Computed values

formula & space group & functional & result & experimental value \\
\hline
Hf3Ni4Sb4 & I-42m & r²SCAN & max. thickness-shear k² 0.0 %; maximum clamped-film piezoelectric constant e_31,f 0.06 C/m2; maximum energy harvesting figure of merit 0.02 GPa & - \\
cubic sodium sulphide & - & r²SCAN-L & formation energy -1.24 eV/atom & formation enthalpy = -373.2 kJ/mol (298 K) \\
calcium metavanadate (CaV2O6) & #12 & r²SCAN & r2SCAN-calculated ε_inf 3.74 & - \\
Sr2YFeO5 & Cmc21 & r²SCAN+U & largest local spin moment inside an integration sphere 3.72 μ_B; total energy of the lowest non-AM ordering minus that of the lowest AM ordering -80 meV per magnetic atom & - \\
germanium monoselenide (GeSe) & #87 & HSE06 & theoretical bandgap 1.54 eV & GeSe (orthorhombic, Pnma): band gap = 1.16 eV \\
BaPd3O4 & #223 & r²SCAN & reflection dip wavelength λ_dip 620 nm; reflectivity at the bottom of the spectral dip 31 % & - \\
Ru3RhAl8 & #71 & BEEF-vdW & electronic density of states near the Fermi level (within about 0.4 eV) 0.349 states/eV per atom; alloy formation enthalpy from the I4/mmm parent compounds RuAl2 and RhAl2 15.63 meV/atom & - \\
CdSiAsP & #24 & HSE06 & theoretical bandgap 1.88 eV & - \\
HfFe & #221 & r²SCAN & first-neighbor distance r(Hf–Fe) 2.71 Å & - \\
GaP1−xSbx (x = 0.625)/InxAl1−xP (x = 0.1875) heterojunction grown on GaAs(001) & - & HSE06 + spin-orbit coupling & conduction-band edge of In0.1875Al0.8125P above that of GaP0.375Sb0.625 -0.403 eV; valence-band edge of GaP0.375Sb0.625 above that of In0.1875Al0.8125P 1.52 eV; theoretical energy gap of GaP0.375Sb0.625 0.919 eV; theoretical energy gap of In0.1875Al0.8125P 2.04 eV & - \\
RuGa2 & Fddd & r²SCAN & elastic modulus c44 73.6 GPa; elastic modulus c55 123 GPa; elastic modulus c66 93.9 GPa & - \\
HfTa3Fe8 & R3m & r²SCAN & modulus of the Hf atomic spin moment with SO coupling 0.41 μ_B; modulus of the Fe atomic spin moment with SO coupling 2.38 μ_B; total spin mag. moment incl. SO coupling 15.76 μB per formula unit & - \\